r2SCAN meta-GGA run on zinc-blende ZnS (space group F-43m), -1.5% biaxial strain in the (001) plane finished: theoretical E_gap = 2.73 eV; vs observed: unstrained ZnS (β, F-43m): band gap 3.6 eV (0 K)